Calculated properties

crystal & space group & method & high-frequency dielectric constant ε_∞ & refractive index (RI) & birefringence & below-gap reflectance & electronic polarizability volume [Å³ per formula unit] \\
\hline
Rb2PdF6 & Fm-3m & HSE06 & 2.22 & 1.49 & 0.000 & 0.039 & 10.8 \\